Calculated properties

r2SCAN run on Mg2ScY (space group P4/mmm) finished: unscreened Drude ħω_p = 3.79 eV, minimum unscreened plasma energy over polarizations = 3.64 eV, lowest plasmon energy = 11.62 eV, plasmonic figure of merit −ε′/ε″ at 633 nm = 0.21, opaque-surface solar absorptance α_sol = 43 %, fraction of daylight transmitted by a 10-nm-thick film = 29 %